Calculations on orthorhombic Mg<sub>2</sub>CdS<sub>2</sub>Se in Cmc2<sub>1</sub>, #36 with HSE06 yield a volume of 24.7 Å³ per atom.

With r²SCAN, we obtain for hexagonal YCu<sub>3</sub>Al<sub>2</sub> in P6/mmm, #191 a volume of 15.7 Å³ per atom.

With r²SCAN, we obtain for rhombohedral SrLa<sub>2</sub>Ru in R-3m, #166 a volume of 38.5 Å³ per atom.

Calculations on trigonal Ba<sub>2</sub>BrF<sub>3</sub> in P-3m1, #164 with r²SCAN yield a volume of 22.0 Å³ per atom.

With r2SCAN+rVV10, we obtain for trigonal Sb<sub>2</sub>Se in P-3m1, #164 a volume of 29.0 Å³ per atom.

With r²SCAN, we obtain for rhombohedral Pb<sub>7</sub>S<sub>5</sub>Se<sub>2</sub> in R3m, #160 a volume of 29.9 Å³ per atom.

With r²SCAN, we obtain for monoclinic CaTiOsO<sub>6</sub> in C2, #5 a volume of 12.6 Å³ per atom.

Calculations on In4AlP5 in Imm2 with HSE03 yield a volume of 24.6 Å³ per atom.